DFT results

Nb₄FeNi [P4/mcc, #124]
functional: r2SCAN meta-GGA
average volume per atom: 16 Å³/atom

Ni₃PtAl₄ [P4/mmm, #123], wavelength: 633, thickness: 10
functional: r2SCAN meta-GGA
lowest principal plasma energy: 6.18 eV
second-highest principal plasma energy divided by the highest: 1
reflectance at 633 nm: 36 %
−ε1/ε2 at 633 nm: 0.00
lightness in CIE L*a*b* colour space: 68
CIELAB a*: 2

C₁₅H₁₅Cl₅Cu₅N₃S₃ [Cm, #8]
functional: r2SCAN+rVV10
mean Bader charge on nitrogen atoms: -1.35 e
mean Bader charge on hydrogen atoms: 0.21 e
mean Bader charge on copper atoms: 0.55 e
mean Bader charge on carbon atoms: 0.17 e
mean Bader charge on sulfur atoms: -0.31 e
mean Bader charge on chlorine atoms: -0.68 e

Ti2FeIr2PdAl2 [P-4m2], +2% biaxial strain in the (001) plane, other dimensions held
functional: r2SCAN meta-GGA
mean density of states in a window of roughly ±0.2 eV centred on EF: 0.451 states/eV per atom
spin polarisation near the Fermi level: 19.19 %
largest local spin magnetic moment μ_spin: 1.856 μB
total energy per atom referenced to zero strain: 13.48 meV atom⁻¹
mean in-plane normal stress in the tension-positive convention: 7.362 GPa

Na₂CS₃ [C2/c, #15]
functional: r2SCAN+SOC
intrinsic conductivity normalised by the relaxation time τ at 900 K: 0.0016 ×10¹⁸ per Ω m s

ordered Mg₀.₂₅Hg₀.₅Zn₀.₂₅Se [R3m, #160], uniaxially strained by +2.4% along [0001]
functional: GAM
wavenumber of the lowest-lying optical phonon at the Brillouin zone centre (negative if imaginary): 21.35 1/cm

AgIn(SeO₄)₂ [C2/m, #12]
functional: r2SCAN+SOC
remark: The undoped crystal's own electrons and holes change the coefficient by 10 μV/K or more up to 10¹⁸ per cm³ at 900 K, and the second set's often at heavier doping and lower temperature too. Those values hang on the gap, and on giving electrons and holes the same relaxation time. r2SCAN usually makes a gap too narrow. HSE06 gives these bands a gap of 2.76 eV; The holes are so heavy that they may hop rather than move in bands, which the calculation assumes
intrinsic carrier conc. (T = 900 K): 3.4e+16 cm⁻³

CaAg₂F₈ [C2/c, #15]
functional: r2SCAN meta-GGA
average volume per atom: 16 Å³/atom

NbN(100) contact to ML phosphorene
functional: r2SCAN+rVV10 with HSE06 band edges
remark: this method failed a lab check: a barrier's change between two contacts, against spectra
electron injection barrier: 0.103 eV
hole injection barrier: 1.414 eV

ordered SnSe₀.₅Te₀.₅ [Pmc2₁, #26]
functional: DFT (PBEsol)
G_VRH: 18.96 GPa
modulus of elasticity (Hill average): 47.52 GPa
Poisson's ratio νH in the Hill approximation: 0.253
vL (polycrystal): 2.989 km/s
transverse wave speed cT in a polycrystalline solid: 1.718 km/s
Debye temperature from elastic constants: 185.5 K

CaCu₅In [I-4m2, #119]
functional: r2SCAN meta-GGA
Ca-3d N(EF) per eV per Ca atom: 0.47
Cu-3d N(EF) per eV per Cu atom: 0.089
In-5s N(EF) per eV per In atom: 0.069
In-5p N(EF) per eV per In atom: 0.50

Ni₃Zn₂Sb [P-3m1, #164]
functional: r2SCAN meta-GGA
dip position in the reflection spectrum: 410 nm
reflectance at the dip: 32 %

VIr3 [Pm-3m], In substituting for Ir, 1 in 24
functional: TM
remark: doubtful: it includes the strain energy of another functional's geometry
substitution energy: 1.3 eV

double perovskite LiSr₂ReO₆ [I4/m, #87]
functional: r2SCAN meta-GGA
static relative permittivity: 22

SrAl(PO₄)₂ [P-3m1, #164]
functional: r2SCAN meta-GGA
width of the hyperbolic region: 0.00 eV
avg. Im ε_inter for λ from 800 to 2500 nm: 1.5

Fr₂NaSb [P6₃/mmc, #194]
functional: r2SCAN+rVV10 shifted to the HSE06 gap
computed absorption threshold measured from the band-gap energy: 0.29 eV
direct absorption edge (α = 10 μm⁻¹): 1.80 eV
coefficient of direct absorption for 589 nm light: 33 per μm
maximum theoretical PV efficiency for a 0.5-micrometer-thick absorber (direct absorption only): 18.2 %